Calculated properties

When NaInS2 (space group R-3m) is calculated with the RPA on a second structure type (on r2SCAN's orbitals), the relative energy ΔE of the chalcopyrite structure (RPA) is 54 meV atom⁻¹ and the magnitude of the RPA energy difference from the chalcopyrite phase is 54 meV atom⁻¹.